DFT results

r2SCAN predicts that μ-phase Ta₇Fe₆ has a unit cell volume (hexagonal axes, Z = 3) of 578.4 Å³ and a volume per atom of 14.83 Å³.
SevenNet-l3i5 (machine-learned potential) gives hexagonal W₂Ni₃Si (P6₃/mmc) a unit cell volume (Z = 2) of 147.3 Å³ and a volume per atom of 12.27 Å³.
Stillinger-Weber (force field) predicts that CdZn4S5 (I-4m2) has a unit cell volume of 414.3 Å³, a number of atoms in the cell of 20 and a volume per atom of 20.72 Å³.
PBEsol gives tetragonal ordered In₀.₈Ga₀.₂N (I4̄) a unit cell volume (20 atoms) of 291.5 Å³.
PET-OMAD-S (machine-learned potential) gives La2PdAs2 (P63/mmc) a unit cell volume (Z = 2) of 245.0 Å³.
r2SCAN gives YNbO4 (P2/c) a unit cell volume (12 atoms) of 146.6 Å³.
SevenNet-l3i5 (machine-learned potential) predicts that Na3LuBr6 (R3) has a unit cell volume (hexagonal axes, 30 atoms) of 947.7 Å³.
PET-MAD-S 1.6 (machine-learned potential) gives monoclinic AlB₃N₂Sb₂ (Cm) a unit cell volume of 210.8 Å³ and a number of formula units Z of 2.
r2SCAN predicts that orthorhombic Mg₂LaSc₃Zr₂O₂ (Fmmm) has a unit cell volume of 769.9 Å³, a number of formula units Z of 4 and a volume per atom of 19.25 Å³.
LDA gives gallium arsenide a unit cell volume of 178.7 Å³, a number of formula units Z of 4 and a volume per atom of 22.33 Å³.
r2SCANh predicts that LaCu18Sc17O36 (P-3m1) has a unit cell volume of 932.4 Å³ and a number of formula units Z of 1.
MACE-MPA-0 (machine-learned potential) gives monoclinic Ti₄InGa (C2/m) a unit cell volume of 208.7 Å³ and a number of formula units Z of 2.